DFT results

| Formula | Symmetry | Case | Theory | Remark | Result | experimental value |
|---|---|---|---|---|---|---|
| Zn4SeS3 | No. 215 | T = 600 K | r2SCAN meta-GGA | - | κ_lat 9.0 W/m-K; isotope-pure lattice thermal conductivity (LTC) 9.2 W/m-K; lattice contribution to the thermal conductivity with 100 nm grains 4.4 W/m-K; lattice thermal diffusivity 4.5 mm²/s; volumetric specific heat at constant volume 1.99 MJ/(m³ K); heat-capacity-weighted anharmonic phonon linewidth as a percentage of frequency 3.7 | - |
| ZrCoPt2 | No. 123 | - | r2SCAN meta-GGA | - | reflectivity at 450 nm 59 %; reflectivity at 550 nm 59 %; reflectivity at 633 nm 61 %; reflectivity at 650 nm 60 % | - |
| KSrMoCl6 | P-31c | - | r2SCAN+U+rVV10 shifted to the HSE06 gap | - | refractive index perpendicular to the c axis at 589 nm 1.78; refractive index along the c axis at 589 nm 1.75 | - |
| TlPbSeI | No. 160 | - | HSE06 hybrid DFT | - | calculated band-gap energy 1.30 eV | - |
| LaCu2As2O4Te2 | C2/m | - | r2SCAN meta-GGA | - | oxygen electric field gradient (Vzz) 8.15 ×10²¹ V/m²; EFG asymmetry parameter η at the O site 0.57; unsigned quadrupole coupling constant (QCC) of O 5.04 MHz; maximum oxygen nuclear quadrupole resonance (NQR) frequency 1.43 MHz; tellurium electric field gradient (Vzz) -6.03 ×10²¹ V/m²; EFG asymmetry parameter η at the Te site 0.89 | - |
| S | No. 154 | - | HSE06 hybrid DFT | - | calculated band-gap energy 2.94 eV | S (native sulfur, Fddd): band gap 2.6 eV (approximate) |
| K3Y2(AsO4)3 | No. 230 | - | HSE06 hybrid DFT | - | calculated direct gap Eg^dir 5.51 eV; D_calc 4.00 g/cm³ | - |
| NaCuZrS3 | Cmcm | electrons | r2SCAN with spin–orbit coupling | The undoped crystal's own electrons and holes change the coefficient by 10 μV/K or more up to 10¹⁸ per cm³ at 600 K and up to 10¹⁹ at 900 K, and the second set's often at heavier doping and lower temperature too. Those values hang on the gap, and on giving electrons and holes the same relaxation time. r2SCAN usually makes a gap too narrow. HSE06 gives these bands a gap of 1.40 eV | Seebeck coefficient α for a doping density of 1e+18/cm³ at 300 K -598 uV/K; Seebeck coefficient α for a doping density of 1e+19/cm³ at 300 K -402 uV/K; Seebeck coefficient α for a doping density of 1e+20/cm³ at 300 K -222 uV/K; Seebeck coefficient α for a doping density of 1e+21/cm³ at 300 K -72 uV/K | - |
| Fe3GePo2 | P63/mmc | - | r2SCAN meta-GGA | the magnetic order is undecided | net magnetization 1.19 μ_B/atom | - |
| Hg4BeSe5 | No. 82 | - | r2SCAN with spin–orbit coupling | The undoped crystal's own electrons and holes change the coefficient by 10 μV/K or more up to 10¹⁹ per cm³ at 300 K, up to 10¹⁹ at 600 K and up to 10²⁰ at 900 K, and the second set's often at heavier doping and lower temperature too. Those values, of which some even have their sign reversed, hang on the gap, and on giving electrons and holes the same relaxation time. r2SCAN usually makes a gap too narrow. HSE06 gives these bands a gap of 0.50 eV | intrinsic electrical conductivity in the a direction divided by the relaxation time at 300 K 0.22 ×10¹⁸ per Ω m s; intrinsic electrical conductivity in the a direction divided by the relaxation time at 600 K 0.86 ×10¹⁸ per Ω m s; intrinsic electrical conductivity in the a direction divided by the relaxation time at 900 K 1.9 ×10¹⁸ per Ω m s; undoped electrical conductivity over relaxation time along the c axis at 300 K 0.20 ×10¹⁸ per Ω m s; undoped electrical conductivity over relaxation time along the c axis at 600 K 0.82 ×10¹⁸ per Ω m s; undoped electrical conductivity over relaxation time along the c axis at 900 K 1.8 ×10¹⁸ per Ω m s | - |
| EuBrCl2 | No. 6 | - | r2SCAN+rVV10 | - | worst-axis ρ0λ 799 ×10⁻¹⁶ Ω m²; degree of spin polarization of the current 99 % | - |
| CuMnSbS4 | No. 74 | T = 300 K | r2SCAN meta-GGA | metallic, and in good metals electrons carry most of the heat; the lattice part leaves out scattering by electrons, so may be too high | κ_lat 3.9 W/m-K; isotope-pure lattice thermal conductivity (LTC) 3.9 W/m-K; lattice contribution to the thermal conductivity with 100 nm grains 2.2 W/m-K; lattice thermal diffusivity 2.0 mm²/s; volumetric specific heat at constant volume 1.95 MJ/(m³ K); heat-capacity-weighted anharmonic phonon linewidth as a percentage of frequency 3.6 | - |
| SrMoON2 | No. 14 | - | r2SCAN meta-GGA | - | r²SCAN energy gap without spin-orbit interaction 0.84 eV | - |
| VSn2S6 | C2/m | - | MS-PBEl | - | calculated band-gap energy 0.00 eV | - |
| Ca8BiSbTe4Br2 | C222 | - | r2SCAN+D4 | - | onset energy of strong light absorption (abs. coeff. 10/μm) 2.344 eV; reflectance at 589 nm 25.50 %; n at 589 nm 3.019; imaginary refractive index (589 nm) 0.238; n at 193 nm 1.615; imaginary refractive index (193 nm) 1.844 | - |
| BaAu2P4 | No. 139 | - | r2SCAN meta-GGA | - | formation energy from the elements -0.44 eV/atom | - |